{"compound": "BaCaZr2O6", "space_group": "Cmcm", "method": "rigid-ion Morse (force field)", "volume of the unit cell (40 atoms) [Å³]": 559.0}
{"compound": "hexagonal K3Te2S", "space_group": "P-62m, #189", "method": "r²SCAN+rVV10", "volume of the unit cell [Å³]": 451.7, "number of atoms in the cell": 12, "volume per atom [Å³]": 37.64}